First-principles data

r2SCAN+U run on Y4Cr2TaSbO14 in No. 12 finished: volume of the unit cell = 529.8 Å³, number of formula units Z = 2